Formula, Symmetry, Case, Theory, Cleavage energy [J/m²]
FLiO3S, "C2/m, no. 12", "two-dimensional crystal, 1-layer-thick film", r2SCAN+rVV10, 0.2
BiFSe2Sr, "P4/nmm, no. 129", "two-dimensional crystal, thickness of 2 layers", rVV10, 0.6
PdTa2Te6, "C2/m, no. 12", "two-dimensional crystal, 1-layer-thick film", r2SCAN+rVV10, 0.4
HfS2, R-3m, "sheet, 2 layers", rVV10, 0.4
PtS2Cl2, C2/m, "sheet, 3 layers", HSE06+D3, 0.2
RuSe2, "C2/m, no. 12", "two-dimensional crystal, 1-layer-thick film", rVV10, 0.5
Mo2Se3Te3W, "Cm, no. 8", "two-dimensional crystal, thickness of 2 layers", PET-OMat-S+D3(BJ) (machine-learned potential), 0.6
Ag2Br6Rh, "P-31m, no. 162", "two-dimensional crystal, 1-layer-thick film", r2SCAN+D3(BJ), 0.2
CoSeBr, C2/m, "sheet, 3 layers", rVV10, 0.4
AsP3, "Cm, no. 8", "two-dimensional crystal, thickness of 4 layers", rVV10, 0.4
MoReS4, Pm, "sheet, 2 layers", PET-OMat-S+D3(BJ) (machine-learned potential), 0.5
Al2Te5, C2/m, "sheet, 3 layers", r2SCAN+D3(BJ), 0.3
MoS3TaTe, "P2/m, no. 10", "two-dimensional crystal, 1-layer-thick film", rVV10, 0.5
HSe2Ta, "R3m, no. 160", "two-dimensional crystal, 1-layer-thick film", LDA, 0.2
MoS4W, "Pc, no. 7", "two-dimensional crystal, 1-layer-thick film", rev-vdW-DF2, 0.4
F12NiV2, "P-1, no. 2", "two-dimensional crystal, 1-layer-thick film", r2SCAN+rVV10, 0.3